{"formula": "alpha-germanium(IV) nitride", "xc": "PBEsol", "cell volume V (28 atoms) [Å³]": 348.3}
{"formula": "NbRh₄Ga₃", "sg": "C2/m", "xc": "r2SCAN", "unit cell volume (Z = 4) [Å³]": 456.3}
{"formula": "Sr₃Ga₂Si₃", "sg": "Cmcm", "xc": "r2SCAN", "unit cell volume [Å³]": 800.0, "number of atoms in the cell": 32, "volume per atom [Å³]": 25.00}
{"formula": "Ag2CrO4", "sg": "Pnma", "xc": "rev-vdW-DF2", "cell volume V [Å³]": 386.4, "number of formula units Z": 4}
{"formula": "Ag3AuS2", "sg": "R32", "xc": "r2SCAN+D4", "volume of the unit cell (hexagonal axes) [Å³]": 420.4, "number of atoms in the cell": 18}
{"formula": "gamma-tin(II) fluoride", "sg": "P4₁2₁2", "xc": "HSE06+D3", "cell volume [Å³]": 216.6, "number of formula units Z": 4}
{"formula": "BaSc₂Bi₂O", "sg": "P4/mmm", "xc": "r2SCAN+rVV10", "volume of the unit cell [Å³]": 154.7, "number of formula units Z": 1}
{"formula": "MnRhF6", "sg": "R-3", "xc": "r2SCAN", "remark": "not the ground state", "volume of the unit cell (hexagonal axes) [Å³]": 287.4, "number of formula units Z": 3}
{"formula": "SnSiGe2", "sg": "P3m1", "xc": "GFN1-xTB (tight binding)", "conventional cell volume (4 atoms) [Å³]": 102.2, "volume per atom [Å³]": 25.55}
{"formula": "Mg₃Ge₂", "sg": "P4/mbm", "xc": "TM", "unit cell volume (Z = 2) [Å³]": 193.2}
{"formula": "silicon monoarsenide", "sg": "P2₁/m", "xc": "r2SCAN", "conventional cell volume (16 atoms) [Å³]": 397.8, "volume per atom [Å³]": 24.86}
{"formula": "MgYNi2Ga2", "sg": "P-3m1", "xc": "PBEsol", "volume of the unit cell [Å³]": 97.42, "number of atoms in the cell": 6, "volume per atom [Å³]": 16.24}